Calculated properties

- TeSiO₄ in Cmmm: GGA-PBEsol lowest optical phonon at the zone centre (negative if imaginary) 91.89 cm⁻¹
- rhodium(III) oxide hydroxide in R3m: r²SCAN density 6.08 g/cm³, cohesive energy 4.34 eV/atom
- Sc₂CoSi₂ in C2/m: GGA-PBE density 4.22 g/cm³, energy above competing phases 3 meV/atom, cohesive energy 5.32 eV/atom, states at Fermi level 0.72 per eV per atom
- Li5CuSbAs in Pmma: HSE computed least direct gap 1.34 eV
- VWFe4Al2 in P4/mmm, 1 + 1 superlattice: GGA-PBE largest spin moment on one atom 0.246 μB
- CsTaNF₃ in P6̄2m: r2SCAN+rVV10 net moment 0.00 μB/atom
- SnGe in F-43m, -1.5% biaxial strain in the (001) plane: GGA-PBEsol volume 28.0 Å³/atom
- LiAuI₄ in P2₁/c: HSE06+D3 computed least direct gap 1.30 eV, computed band gap with spin-orbit coupling 0.83 eV, density 6.32 g/cm³, energy above competing phases -13 meV/atom